Computed values

r2SCAN+U+rVV10 gives TlMnSnBr$_5$ (space group C2/c) an EFG tensor eigenvalue V$_{zz}$ for Tl of 13.6 ×10²¹ V/m², an EFG asymmetry (Tl) of 0.18, an EFG tensor eigenvalue V$_{zz}$ for Mn of -1.78 ×10²¹ V/m², an EFG asymmetry (Mn) of 0.53, a Mn NQCC (absolute value) of 14.2 MHz and a highest NQR transition frequency for Mn of 4.06 MHz.